DFT results

Within PET-OMAD-S (machine-learned potential), orthorhombic TaNb3CN3 (#25) is found to have a unit cell volume of 86.43 Å³ and a number of atoms in the cell of 8.

Within optB88-vdW, monoclinic BaSrGe2Se4 (#10) is found to have a cell volume of 229.9 Å³ and a number of atoms in the cell of 8.

PdBe5 (F-43m) was studied in r²SCAN+rVV10, where its volume of the conventional unit cell equals 212.4 Å³ and its number of formula units Z equals 4.

Within r2SCAN, cubic ScPtZnIn (#216) is found to have a unit cell volume of 280.6 Å³, a number of atoms in the cell of 16 and a volume per atom of 17.54 Å³.

rhombohedral CO2 (#167) was studied in rVV10, where its conventional cell volume (hexagonal axes) equals 1005 Å³ and its number of atoms in the cell equals 72.

trigonal RbLiSnCl6 (#149) was studied in r2SCAN, where its unit cell volume (Z = 1) equals 269.4 Å³.

tetragonal VRh2Ir (#123) was studied in r2SCAN, where its unit cell volume equals 54.24 Å³ and its number of atoms in the cell equals 4.

Within PBEsol, rhombohedral Cs3Rb2CuSbP (#160) is found to have a unit-cell volume (hexagonal axes) of 888.4 Å³, a number of formula units Z of 3 and a volume per atom of 37.02 Å³.

cubic Cu2Sb (#225) was studied in LDA, where its unit-cell volume equals 205.4 Å³ and its number of atoms in the cell equals 12.

otavite (CdCO3) (R-3c) was studied in r²SCANh, where its conventional cell volume (hexagonal axes, Z = 6) equals 342.6 Å³.

Within PBEsol, Al4Sb3Se (Pmm2) is found to have a cell volume V (8 atoms) of 177.7 Å³.

trigonal HfRh2Pt6 (#162) was studied in r2SCAN, where its cell volume equals 138.5 Å³, its number of atoms in the cell equals 9 and its volume per atom equals 15.39 Å³.

monoclinic Sb3N5 (#15) was studied in vdW-DF2, where its unit cell volume equals 605.3 Å³ and its number of atoms in the cell equals 32.

tetragonal PbCeV2O8 (#119) was studied in r2SCAN, where its volume of the unit cell (24 atoms) equals 349.9 Å³.

Within PBEsol, tetragonal Eu4As2O (#139) is found to have a unit cell volume of 338.6 Å³, a number of atoms in the cell of 14 and a volume per atom of 24.19 Å³.

B1 HoSe was studied in r²SCAN+rVV10, where its unit-cell volume equals 184.1 Å³, its number of formula units Z equals 4 and its volume per atom equals 23.01 Å³.

Within r²SCAN+rVV10, AlSn2Bi (P-3) is found to have a unit-cell volume (80 atoms) of 2462 Å³.

wurtzite CdO (#186) was studied in LDA, where its unit cell volume (Z = 2) equals 63.28 Å³.

tetragonal YSc2GaC (#123) was studied in r2SCAN, where its unit cell volume equals 97.64 Å³ and its number of atoms in the cell equals 5.

Within r2SCAN, monoclinic Ag3BiCu3O8 (#12) is found to have a volume of the conventional unit cell (Z = 2) of 451.2 Å³.

trigonal YGa2Si2 (#164) was studied in r2SCAN, where its unit cell volume equals 100.4 Å³ and its number of formula units Z equals 1.

Within PBEsol, Ga2PSb (R3m) is found to have a volume of the conventional unit cell (hexagonal axes) of 580.8 Å³ and a number of formula units Z of 6.

Within PBEsol, NaLuSb2O6 (R3) (remark: doubtful: two programs disagree under PBEsol) is found to have a volume of the conventional unit cell (hexagonal axes) of 415.4 Å³ and a number of atoms in the cell of 30.

Within r2SCAN, Sr2AgIn3 (P3m1) is found to have a cell volume V (6 atoms) of 176.6 Å³.

Within AM05, orthorhombic WMoN2 (#25) is found to have a unit cell volume of 40.04 Å³ and a number of formula units Z of 1.

Within PET-MAD-S 1.6 (machine-learned potential), bcc Au is found to have a cell volume V of 35.64 Å³, a number of atoms in the cell of 2 and a volume per atom of 17.82 Å³.

Pd3Se4 (C2/m) was studied in r2SCAN, where its volume of the unit cell (14 atoms) equals 276.0 Å³.

Within r2SCAN, triclinic Mn24Co5 (#1) is found to have a unit-cell volume (Z = 1) of 387.4 Å³.

Within HISS, orthorhombic NbPtAl2 (#65) is found to have a cell volume V of 122.9 Å³ and a number of formula units Z of 2.

monoclinic CdBe3Se4 (#4) was studied in HSEsol, where its conventional cell volume equals 608.3 Å³ and its number of atoms in the cell equals 32.

bcc Li was studied in optB88-vdW, where its cell volume V (2 atoms) equals 39.64 Å³ and its volume per atom equals 19.82 Å³.

Within SevenNet-l3i5 (machine-learned potential), cubic ordered Sn0.5Si0.5O2 (#216) is found to have a unit cell volume of 546.3 Å³ and a number of atoms in the cell of 24.